First-principles data

| Compound | Space group | Theory | Result |
|---|---|---|---|
| barium protactinium sulfide BaPa2S6 | #162 | r2SCAN+rVV10 | conduction-band effective mass parallel to the ab plane 7.1 mₑ; me* along c 11 mₑ |
| rubidium chromium sulfide RbCr5S8 | #12 | r2SCAN | effective mass of electrons at an angle of 24° to [101] 0.52 mₑ; electron mass parallel to the b-axis 5.8 mₑ; effective mass of electrons at an angle of 16° to [10−1] 31 mₑ |
| La2AuGaTe5 | Cmc21 | r2SCAN+rVV10 | electron effective mass along [100] 0.15 mₑ; electron mass parallel to the b-axis 0.19 mₑ; me* along c 0.40 mₑ |
| C16H38N4O4 | #2 | r2SCAN+rVV10 | effective electron mass at 3° to the a direction 1.2 mₑ; effective electron mass at 23° to the b* axis 8.3 mₑ; effective mass of electrons at an angle of 3° to [01−1] 13 mₑ |
| titanium sulfide TiS3 | #11 | r2SCAN+rVV10 | electron mass parallel to the b-axis 0.42 mₑ; effective electron mass at 10° to the a direction 1.5 mₑ; electron effective mass in a direction tilted 10 degrees from the perpendicular to the ab plane 3.1 mₑ |
| strontium bismuth oxide Sr6Bi2O11 | #1 | r2SCAN | effective electron mass at 18° to the b* axis 0.62 mₑ; effective mass of electrons at an angle of 25° to [110] 0.67 mₑ; effective mass mn* for electrons 13° away from the c axis 0.76 mₑ |
| CsRbSnTeS2 | #12 | r2SCAN+rVV10 | effective mass mn* for electrons 19° away from the c axis 0.51 mₑ; electron mass parallel to the b-axis 0.76 mₑ; effective mass of electrons at an angle of 19° to the normal of the (100) plane 1.9 mₑ |
| potassium sodium indium bromide KNaIn2Br8 | #119 | r2SCAN+rVV10 | conduction-band effective mass parallel to the ab plane 0.52 mₑ; me* along c 0.30 mₑ |
| Ba2SiSe2S2 | #11 | r2SCAN+rVV10 | electron effective mass in a direction tilted 8 degrees from the perpendicular to the ab plane 0.51 mₑ; effective electron mass at 8° to the a direction 1.4 mₑ; electron mass parallel to the b-axis 2.9 mₑ |
| sodium neodymium bismuth sulfide Na3NdBi2S6 | #12 | r2SCAN | electron mass parallel to the b-axis 0.48 mₑ; electron effective mass along [100] 0.48 mₑ; me* (⊥ ab) 17 mₑ |
| RbK2Mg3H9 | R-3m | r2SCAN | conduction-band effective mass parallel to the ab plane 0.40 mₑ; me* along c 0.52 mₑ |
| Tl3Tb2ErSe6 | C2/m | r2SCAN+rVV10 | electron effective mass along [100] 0.52 mₑ; electron mass parallel to the b-axis 0.54 mₑ; me* (⊥ ab) 2.8 mₑ |
| cesium sodium technetium chloride CsNaTcCl6 | #163 | r2SCAN+rVV10 | conduction-band effective mass parallel to the ab plane 12 mₑ |
| Na4SeS | #123 | r2SCAN | conduction-band effective mass parallel to the ab plane 0.30 mₑ; me* along c 0.29 mₑ |
| C14H10Cl2Fe2O4Si | C2/c | r2SCAN+rVV10 | electron mass parallel to the b-axis 6.6 mₑ; effective electron mass at 18° to the a direction 12 mₑ; electron effective mass in a direction tilted 18 degrees from the perpendicular to the ab plane 14 mₑ |
| C13H14BrNO2S2 | P-1 | r2SCAN+rVV10 | me* at 3° from b 2.1 mₑ; effective mass of electrons at an angle of 3° to the normal of the (100) plane 5.1 mₑ; electron effective mass in a direction tilted 2 degrees from the perpendicular to the ab plane 8.0 mₑ |
| lutetium copper oxide Lu2Cu2O5 | #33 | r2SCAN | electron mass parallel to the b-axis 5.7 mₑ; electron effective mass along [100] 8.1 mₑ |
| C16H18RuS2 | #2 | r2SCAN+rVV10 | effective mass mn* for electrons 8° away from the c axis 1.9 mₑ; effective electron mass at 16° to the b* axis 3.3 mₑ; effective mass of electrons at an angle of 3° to the normal of the (100) plane 35 mₑ |
| lanthanum titanium sulfide LaTiS3 | #62 | r2SCAN | electron mass parallel to the b-axis 0.62 mₑ; electron effective mass along [100] 1.3 mₑ; me* along c 2.8 mₑ |
| potassium palladium chromium oxide KPdCr2O8 | #147 | r2SCAN | conduction-band effective mass parallel to the ab plane 3.7 mₑ |
| C2H7GdO8S | #2 | r2SCAN+rVV10 | me* at 8° from b 27 mₑ |
| DyCoH6 | R-3m | r2SCAN | conduction-band effective mass parallel to the ab plane 0.67 mₑ; me* along c 0.68 mₑ |
| strontium nickel fluoride Sr2Ni3F10 | #12 | r2SCAN+U | electron effective mass in a direction tilted 10 degrees from the perpendicular to the ab plane 24 mₑ; electron mass parallel to the b-axis 27 mₑ |
| potassium lithium niobium oxide K2LiNbO4 | #12 | r2SCAN | electron mass parallel to the b-axis 0.57 mₑ; effective mass of electrons in the plane perpendicular to that direction 0.60 mₑ |